| Formula | Space group | System | Theory | Walk-off angle along the optimal phase-matching direction at 1550 nm [°] | Birefringence (λ = 1550 nm) | Shortest phase-matched second-harmonic wavelength [nm] |
|---|---|---|---|---|---|---|
| ordered NaAsSe0.5S1.5 | P1 | wavelength: 1550 | crystal optics for second-harmonic generation (r2SCAN's bands, shifted to HSE06's gap) | 8.5 | 0.409 | 600 |